Simulation summary

## Ag2Pt5Mn [I4/mmm]
r2SCAN meta-GGA results
E_above_hull: 52 meV/atom
atomisation energy per atom: 4.92 eV per atom
DOS(EF): 0.60 per eV per atom
bare Sommerfeld coefficient: 11.20 mJ/(mol K²)
ρ: 16.59 g/cm³
spin-orbit-corrected formation energy per atom: -0.226 eV per atom

## AuPd14Zr [P4/mmm]
r2SCAN meta-GGA results
E_above_hull: 16 meV/atom
atomisation energy per atom: 4.40 eV per atom
DOS(EF): 1.08 per eV per atom
bare Sommerfeld coefficient: 40.5 mJ/(mol K²)
ρ: 12.01 g/cm³
spin-orbit-corrected formation energy per atom: -0.247 eV per atom